Calculated properties

- K$_3$Bi$_2$ScS$_6$ (space group C2/m): r2SCAN+rVV10 shifted to the HSE06 gap long-wavelength refractive index 2.61, ε$_∞$ 6.80, refractive index at 589 nm 2.87, birefringence Δn at long wavelengths 0.294, birefringence Δn at 589 nm 0.440, direct absorption onset at α = 1 μm⁻¹ 3.13 eV